Crystal, Symmetry, System, Functional, Theoretical E_gap [eV], experiment
wurtzite CdO, P63mc, -, revPBE0, 1.8, "CdO (Fm-3m): optical gap = 2.1 eV (mostly optical gaps, may exceed electronic gap)"
Sr2BN2F, "Pnma, No. 62", -, HSE, 3.8, -
Ca8RhPt2, "Cm, No. 8", -, r²SCAN, 0.0, -
YbPtZn, "Pnma, No. 62", -, r²SCAN, 0.0, -
Co2Pd3Ni4, C2/m, "(001) surface, 11.0 Å film", HSE, 0.0, -
TiRhP, "Pnma, No. 62", -, HSEsol, 0.0, -
K4NaI5, "R-3m, No. 166", -, HSE, 4.9, -
tetragonal CaTiO3, "I4/mcm, No. 140", -1.5% biaxial strain in the (001) plane, PBEsol+U, 2.9, "unstrained CaTiO3 (orthorhombic, Pnma): band gap = 3.6 eV"